Calculated properties

According to r2SCAN+U, MgRhPuO₆ (P3̄1c, No. 163) has a magnetic moment of 0.00 μB per atom.
At the hybrid DFT (HSE06) level, Zr₂N₂Po (P6₃/mmc, No. 194) shows a magnetic moment of 0.00 μB per atom.